Computed values

r²SCAN run on tetragonal intermetallic Sc4RuRh (P4/mmm) finished: lowest bulk plasmon energy = 12.58 eV, plasmonic figure of merit −ε′/ε″ at 633 nm = 0.04, α_s (opaque sample) = 47 %, daylight transmittance of a 10 nm film = 36 %